[r²SCAN+rVV10 with HSE06 band edges] Ba₂TeSe₂ in I4/mmm, No. 139, oxygen-on-selenium substitution, at the allowed chemical potentials that minimize its formation energy (remark: further charges may be stable): formation energy with the Fermi level at midgap = 1.25 eV
[r²SCAN+rVV10 with HSE06 band edges] potassium lanthanum sulfide (KLaS₂) in R3̄m, No. 166, native potassium interstitial, at the allowed chemical potentials that minimize its formation energy: formation energy with the Fermi level at midgap = 0.27 eV
[r²SCAN with HSE06 band edges] ordered Hg₀.₅Cd₀.₂₅Zn₀.₂₅S in I4̄2m, No. 121, mercury vacancy defect, at the allowed chemical potentials that minimize its formation energy: formation energy with the Fermi level at midgap = 1.91 eV
[r²SCAN with HSE06 band edges] NaCaSiO₃(OH) in P2₁, No. 4, sodium on the calcium site, at the allowed chemical potentials that minimize its formation energy (remark: further charges may be stable): formation energy with the Fermi level at midgap = -0.10 eV
[r²SCAN+rVV10 with HSE06 band edges] Cs2RbInP2 in Ibam, interstitial H, in the growth that favours it most: formation energy with the Fermi level at midgap = 0.71 eV
[r²SCAN with HSE06 band edges] ordered Sr₀.₂Ca₀.₈O in C2/m, No. 12, fluorine-on-oxygen substitution, most favourable growth environment for this defect, position 4i, (x, y, z) = (0.4, 0, 0.11) (remark: further charges may be stable): formation energy with the Fermi level at midgap = -0.83 eV
[r²SCAN with HSE06 band edges] Mg2ZnSe2S in Cmc21, Se vacancy, in the growth that favours it most: formation energy with the Fermi level at midgap = 2.21 eV
[r²SCAN with HSE06 band edges] Ca2CuZn2P3 in P63/mmc, Cu vacancy, in the growth that favours it most: formation energy with the Fermi level at midgap = -0.18 eV
[r²SCAN+rVV10 with HSE06 band edges] alpha-SnS in Pnma, No. 62, chlorine-on-sulfur substitution, at the allowed chemical potentials that minimize its formation energy (remark: further charges may be stable): formation energy with the Fermi level at midgap = 0.39 eV
[r²SCAN with HSE06 band edges] aluminum fluoride (AlF₃) in Cmcm, No. 63, fluorine vacancy defect, 8g position, fractional coordinates 0.22, 0.73, 0.25, growth environment where the defect forms most readily: formation energy with the Fermi level at midgap = 0.00 eV
[r²SCAN with HSE06 band edges] Bi₂O₂(SeO₄) in Ccce, No. 68, bismuth vacancy defect, reservoirs: phases into which the host would decompose (remark: further charges may be stable): formation energy with the Fermi level at midgap = 1.47 eV
[r²SCAN+rVV10 with HSE06 band edges] ordered ZnSnAs₁.₅P₀.₅ in C2, No. 5, aluminum-on-tin substitution, at the allowed chemical potentials that minimize its formation energy: formation energy with the Fermi level at midgap = 0.22 eV
[r²SCAN with HSE06 band edges] CuGePS in R3m, No. 160, copper on the germanium site, at the allowed chemical potentials that minimize its formation energy (remark: further charges may be stable): formation energy with the Fermi level at midgap = 1.22 eV
[r²SCAN+rVV10 with HSE06 band edges] SnNbF7 in P21/m, F vacancy, site 2e at 0.38 0.25 0.42, in the growth that favours it most (remark: By its imaginary polar vibration the perfect crystal would distort at 0 K, and these numbers are for the undistorted form): formation energy with the Fermi level at midgap = -0.46 eV
[r²SCAN with HSE06 band edges] copper mercury aluminum sulfide (CuHg₂AlS₄) in I4̄, No. 82, fluorine-on-sulfur substitution, at the allowed chemical potentials that minimize its formation energy: formation energy with the Fermi level at midgap = 1.02 eV
[r²SCAN with HSE06 band edges] Mg₂GaSbN₄ in Pmn2₁, No. 31, nitrogen vacancy defect, Wyckoff 2a, (x, y, z) = (0, 0.34, 0.13), μ_i fixed by the compound's decomposition products (remark: further charges may be stable): formation energy with the Fermi level at midgap = 0.97 eV
[r²SCAN with HSE06 band edges] cobalt niobium oxide (CoNbO₄) in C2/m, No. 12, fluorine-on-oxygen substitution, Wyckoff 4i, x = 0.14, y = 0, z = 0.03, at equilibrium with the decomposition phases (remark: further charges may be stable): formation energy with the Fermi level at midgap = 0.53 eV
[r²SCAN with HSE06 band edges] Dy₃CuGeSe₇ in P6₃, No. 173, dysprosium on the copper site, at the allowed chemical potentials that minimize its formation energy (remark: further charges may be stable): formation energy with the Fermi level at midgap = 1.90 eV
[r²SCAN with HSE06 band edges] barium gallium fluoride (BaGaF₅) in P2₁2₁2₁, No. 19, fluorine vacancy defect, 4a position (0.12, 0.65, 0.17), optimal growth conditions for forming this defect (remark: further charges may be stable): formation energy with the Fermi level at midgap = -0.46 eV
[r²SCAN with HSE06 band edges] tetragonal scheelite BiVO₄, interstitial hydrogen, at the allowed chemical potentials that minimize its formation energy: formation energy with the Fermi level at midgap = 0.32 eV
[r²SCAN+rVV10 with HSE06 band edges] GeSiS₃ in P2₁/c, No. 14, vanadium-on-germanium substitution, at the allowed chemical potentials that minimize its formation energy (remark: further charges may be stable): formation energy with the Fermi level at midgap = 1.19 eV
[r²SCAN+rVV10 with HSE06 band edges] ordered Mg₀.₂₅Cd₀.₅Zn₀.₂₅Se in I4̄, No. 82, cadmium vacancy defect, 2c site at fractional coordinates (0, 0.5, 0.25), growth optimized for forming this defect: formation energy with the Fermi level at midgap = 1.73 eV
[r²SCAN with HSE06 band edges] ordered ZnTe₀.₁₂₅Se₀.₈₇₅ in F4̄3m, No. 216, tellurium on the selenium site, 4b site (0.5, 0.5, 0.5), under growth conditions most favorable to the defect: formation energy with the Fermi level at midgap = 0.08 eV
[r²SCAN with HSE06 band edges] BaWO₄-II, interstitial hydrogen, at the allowed chemical potentials that minimize its formation energy: formation energy with the Fermi level at midgap = 0.29 eV
[r²SCAN+rVV10 with HSE06 band edges] AgAlSiSe4 in I-4, Si vacancy, in the growth that favours it most (remark: further charges may be stable): formation energy with the Fermi level at midgap = 2.29 eV
[r²SCAN+rVV10 with HSE06 band edges] CdIn₂GeAs₄ in I4̄2m, No. 121, lithium-on-cadmium substitution, at the allowed chemical potentials that minimize its formation energy: formation energy with the Fermi level at midgap = 0.71 eV
[r²SCAN with HSE06 band edges] copper tin phosphide (Cu₄SnP₁₀) in R3m, No. 160, tin vacancy defect, at the allowed chemical potentials that minimize its formation energy (remark: further charges may be stable): formation energy with the Fermi level at midgap = 2.26 eV
[r²SCAN with HSE06 band edges] BaSr₂AlO₄F in I4/mcm, No. 140, nickel-on-aluminum substitution, at the allowed chemical potentials that minimize its formation energy: formation energy with the Fermi level at midgap = -0.29 eV
[r²SCAN+rVV10 with HSE06 band edges] 3R-MoSeS in R3m, Nb on Mo's site, in the growth that favours it most: formation energy with the Fermi level at midgap = -0.40 eV
[r²SCAN with HSE06 band edges] Mg₆SeS₅ in C2/m, No. 12, sulfur on the selenium site, at the allowed chemical potentials that minimize its formation energy: formation energy with the Fermi level at midgap = -0.02 eV
[r²SCAN with HSE06 band edges] Sc2(SeO3)3 in P63/m, N on O's site, site 6h at 0.13 0.51 0.25, in the growth that favours it most: formation energy with the Fermi level at midgap = 3.91 eV
[r²SCAN with HSE06 band edges] ordered ZnGe₀.₅Si₀.₅P₂ in I4̄, No. 82, germanium on the silicon site, at the allowed chemical potentials that minimize its formation energy: formation energy with the Fermi level at midgap = 0.03 eV